## ordered Mg₀.₅Cd₀.₅O (space group I4̄2d, no. 122)
r2SCAN results
remark: signs depend on the cell's orientation
electrons' part of the Pockels coefficient (r41): 1.78 pm/V
electrons' part of the Pockels coefficient (r63): 1.78 pm/V